With LDA, we obtain for BaGaSb (P3m1) a unit cell volume of 90.19 Å³ and a number of formula units Z of 1.

Calculations on Mo3S6Se2W (Cm) with PBE+D3(BJ) yield a unit cell volume of 430.1 Å³, a number of formula units Z of 2 and a volume per atom of 17.92 Å³.

With r2SCAN, we obtain for BHf2Te MAX phase a volume of the unit cell (Z = 2) of 149.2 Å³.

With r2SCAN, we obtain for Cr2Pd9Ti (P4/mmm) a conventional cell volume (Z = 1) of 177.1 Å³.